Calculated properties

zinc germanium dinitride (ZnGeN2) in P21/c, No. 14 by MACE-MPA-0 (machine-learned potential) → unit cell volume 199.0 Å³, number of atoms in the cell 16, volume per atom 12.44 Å³
Ag3O12Pd4 in Immm, No. 71 by DFT-PBEsol → unit cell volume (Z = 2) 451.1 Å³